DFT results

Task: estimate the r2SCAN+D3(BJ)-ATM result for Ti4Ta4SeS3 (I4mm).
Answer: density of states N(E) averaged over approximately EF ± 0.4 eV 0.510 states/eV per atom and enthalpy of mixing ΔH_mix from the P4/nmm end members TiTaSe and TiTaS 2.956 meV per atom

Task: estimate the GGA-PBEsol result for the point defect V_La⁰ in tetragonal La₂Ir₂Pt₂P₃ (I4̄m2, no. 119) (36-atom cell) (remark: doubtful: it relaxed to a cell whose proportions differ from the given one's by over 8%).
Answer: density of states N(E) averaged over approximately EF ± 0.4 eV 0.314 states/eV per atom

Task: estimate the GGA-PBEsol result for orthorhombic HfNb₅Pd₂ (Immm, no. 71).
Answer: density of states N(E) averaged over approximately EF ± 0.4 eV 1.008 states/eV per atom, Voigt–Reuss–Hill shear modulus 51.25 GPa, isotropic Young's modulus in the Voigt–Reuss–Hill (VRH) scheme 140.4 GPa, Γ-point frequency of the computational cell's topmost phonon branch 226.7 cm^-1, Poisson's ratio (Voigt–Reuss–Hill average) 0.370 and longitudinal sound speed in the polycrystalline material 4.891 km/s

Task: estimate the GGA-PBEsol result for orthorhombic FeAuGa₂ (Pmma, no. 51).
Answer: density of states N(E) averaged over approximately EF ± 0.4 eV 0.663 states/eV per atom, DOS spin polarization near EF -33.34 % and largest local spin magnetic moment μ_spin 1.133 μ_B

Q: What does OFR2 give for the point defect Ga_Pt in trigonal Pt₂Al₃ (P3̄m1, no. 164) (1 in 18)?
A: The density of states N(E) averaged over approximately EF ± 0.4 eV is 0.164 states/eV per atom.

Task: estimate the GGA-PBEsol result for orthorhombic Nb₂V₂CrMoAl₂ (Pmn2₁, no. 31) (2 + 2 superlattice) (remark: doubtful: the average over energy may be far from the value at the Fermi level itself, and can even change the other way).
Answer: density of states N(E) averaged over approximately EF ± 0.4 eV 1.131 states/eV per atom

Q: What does HSE06 give for orthorhombic NbReS₂Te₂ (Imm2, no. 44)?
A: The density of states N(E) averaged over approximately EF ± 0.4 eV is 0.388 states/eV per atom.

Q: What does MGGAC give for rhombohedral Bi₂Sn₃P₆ (R3m, no. 160) (on the lattice of Bi2Sn3As6)?
A: The density of states N(E) averaged over approximately EF ± 0.4 eV is 0.204 states/eV per atom.

Task: estimate the r²SCAN result for the point defect V_Rh⁰ (next to 12 Rh) in cubic Rh₇In (Fm3̄m, no. 225) (32-atom cell).
Answer: density of states N(E) averaged over approximately EF ± 0.4 eV 1.055 states/eV per atom

Task: estimate the BLYP result for LaCoNiGa5 (Imm2).
Answer: density of states N(E) averaged over approximately EF ± 0.4 eV 0.494 states/eV per atom and enthalpy of mixing ΔH_mix from the Immm end members LaCo₂Ga₅ and LaNi₂Ga₅ -3.164 meV per atom

Task: estimate the SG4 result for Al3Se2S (C2/m) (Immm order).
Answer: density of states N(E) averaged over approximately EF ± 0.4 eV 0.404 states/eV per atom

Task: estimate the LDA result for hexagonal Mo₃VS₈ (P6̄m2, no. 187) (at 3 GPa).
Answer: density of states N(E) averaged over approximately EF ± 0.4 eV 0.226 states/eV per atom and largest local spin magnetic moment μ_spin 0.000 μ_B

Q: What does r²SCAN give for HfPd2Te6 (P-3m1)?
A: The density of states N(E) averaged over approximately EF ± 0.4 eV is 0.468 states/eV per atom.

Q: What does r²SCAN give for trigonal Zr₃TiC₂Sn₂ (P3m1, no. 156)?
A: The density of states N(E) averaged over approximately EF ± 0.4 eV is 0.404 states/eV per atom.

Q: What does r²SCAN give for tetragonal Ca₂Ag₄ZnAl₃ (P4̄m2, no. 115)?
A: The density of states N(E) averaged over approximately EF ± 0.4 eV is 0.449 states/eV per atom.

Task: estimate the rVV10 result for the point defect As_Te (site 1 of 2) in trigonal ordered HfSe₁.₅Te₀.₅ (P3m1, no. 156) (1 in 8).
Answer: density of states N(E) averaged over approximately EF ± 0.4 eV 0.194 states/eV per atom